Computed values

1. Tl3In2O5(OH)5 in Pmn21, (010) surface: r2SCAN+rVV10 surface energy 0.95 J/m²